DFT results

1. CsUO3 (Pm-3m): r2SCAN+U modulus of the U atomic spin moment with SO coupling 0.89 μB